DFT results

[DFT-PBEsol] vanadium disulfide (VS2) in Imma, No. 74 (remark: another spin order may be lower): magnetic moment = 0.98 μB per formula unit
[DFT-PBEsol] Ti5Tl3 in Cmmm (remark: another spin order may be lower): magnetic moment = 0.73 μB per formula unit
[DFT-r2SCAN] TaNb5Sn2 in P4/mmm: magnetic moment = 0.00 μB per formula unit
[DFT-r2SCAN] Ce2ReOs3 in P63/mmc, No. 194: magnetic moment = 0.00 μB per formula unit